DFT results

Cs2Te2 (Pbam), Sb on Te's site | r2SCAN+rVV10 with HSE06 band edges | no-phonon line energy for electron trapping by the defect in charge state 0 0.93 eV | relaxation energy for electron capture in charge state 0 0.32 eV | average phonon energy for electron capture in charge state 0 13 meV | lower bound on the HR factor for electron capture at charge 0 24.6 | classical ΔE_b for nonradiative electron capture at charge 0 0.30 eV | emission peak energy for radiative electron capture in charge state 0 0.62 eV
AlP(110) (F-43m)/LaAlO3(110) (Pm-3m) heterojunction | r2SCAN+rVV10 with HSE06 band edges | valence band offset E_v(AlP) − E_v(LaAlO3) 3.23 eV | conduction band offset E_c(AlP) − E_c(LaAlO3) 0.629 eV
InTe (indium telluride) (R3m), substitutional Br on the Te site (Br_Te), site 3a at 0 0 0.28, in the growth that favours it most | r2SCAN+rVV10 with HSE06 band edges | formation energy for E_F in the middle of the band gap 0.89 eV
K2ZrAs2S6 (P-3) | r2SCAN+rVV10 | hole effective mass in the ab plane 1.1 m_0 | effective hole mass along the crystallographic c axis 5.3 m_0
Sr2NiPd4Sb3 (P-4m2) | r2SCAN | Ni spin moment magnitude (with SOC) 0.92 μ_B
NaAuPo (Pnma) | r2SCAN+rVV10 | calculated band gap E_g 1.27 eV
PtGeO4 (Cmmm), no spin | r2SCAN | D_calc 9.07 g/cm^3 | cohesive energy 4.69 eV atom⁻¹ | density of states at the Fermi energy 0.106 per eV per atom
intermetallic PrNi5 (P6/mmm) | rev-vdW-DF2 | formation enthalpy -0.28 eV atom⁻¹; vs expt.: formation enthalpy = -161 kJ/mol, or -0.278 eV/atom (298 K, uses interpolated dissolution enthalpy for Pr, aluminium solution calorimetry)
intermetallic GdHg (Pm-3m) | r2SCAN | optical absorption per unit volume of a small spherical particle in water between 400 and 700 nm 22 μm²/μm³ | optical absorption per unit volume of a small spherical particle in water between 700 and 1350 nm 5.7 μm²/μm³
AuMoN (gold molybdenum nitride) (P-3) | r2SCAN | volume 12.9 Å3/atom
Mn3OF8 (Cc) | r2SCAN+U | local magnetic moment on O -0.07 μ_B
CsMgPuTe3 (cesium magnesium plutonium telluride) (Cmcm) | r2SCAN+rVV10 shifted to the HSE06 gap | clamped-ion dielectric permittivity ε(∞) 5.31
ScRuRhIn (Pmmm) | r2SCAN (remark: metallic, and in good metals electrons carry most of the heat) | Wiedemann–Franz electronic thermal conductivity at room temperature 86 W/(m·K) | ratio of bulk modulus to shear modulus 2.24 | longitudinal sound velocity v_L 5.37 km/s | shear sound velocity 2.84 km/s | mean sound velocity v_m 3.17 km/s | Debye temperature T_D 373 K | κ_min 0.96 W/(m·K)
intermetallic Co2RuIr (I-4m2) | r2SCAN | zz component of the Ru electric-field-gradient tensor in its principal axis system -0.61 ×10²¹ V/m² | Ru quadrupolar asymmetry parameter η_Q 0.00
Ra2AgF6 (radium silver fluoride) (Cmce) | HSE06 | maximum absolute site-projected moment within Ag spheres 0.61 μ_B | maximum absolute site-projected moment within F spheres 0.10 μ_B
SrTeF6 (C2/m), (100) slab, 4.5 Å film | r2SCAN | E_vac − E_VBM 6.73 eV
InMoO4 (indium molybdenum oxide) (C2/c) | r2SCAN+U | shortest Mo–O bond length 1.86 angstrom | shortest In–O bond length 2.16 angstrom
CoPt3O8 (cobalt platinum oxide) (R-3m), at 600 K | r2SCAN+rVV10 | lattice thermal conductivity along the a axis within a single 100 nm grain 30 W/(m·K) | grain-interior phonon thermal conductivity parallel to b at 100 nm grain size 30 W/(m·K) | c-axis κ_ph within one 100 nm crystallite 1.4 W/(m·K)
Cu2HgSnSe2Te2 (P1), P1 order with 50% unlike pairs | SOGGA (remark: doubtful: it includes the strain energy of another functional's geometry) | energy relative to the ordered C2 structure 41.33 meV per atom
Ba2Pt6SiAs (R-3m) | r2SCAN | mean net atomic charge of Ba from Bader analysis 1.38 e | mean net atomic charge of Pt from Bader analysis -0.70 e | mean net atomic charge of Si from Bader analysis 1.39 e | mean net atomic charge of As from Bader analysis 0.06 e
Ba3In2O5F2 (I4/mmm), holes in the valence band | r2SCAN+SOC | Seebeck coefficient α for a doping density of 1e+18/cm³ at 900 K 665 uV/K | Seebeck coefficient α for a doping density of 1e+19/cm³ at 900 K 467 uV/K | Seebeck coefficient α for a doping density of 1e+20/cm³ at 900 K 269 uV/K | Seebeck coefficient α for a doping density of 1e+21/cm³ at 900 K 85 uV/K
monolayer HfSe3 stacked on monolayer SnS2 | r2SCAN+rVV10 with HSE06 band edges (remark: this method failed a lab check: barrier for holes) | valence band offset E_v(SnS2) − E_v(HfSe3) -1.643 eV
C3S8 (P-1) | HSE06 | calculated band gap E_g 2.18 eV
Pb2UTeO8 (P21/c), (010) slab, outermost layer O, subsurface Pb, from the bulk band edges | r2SCAN | conduction band minimum below the vacuum level 4.17 eV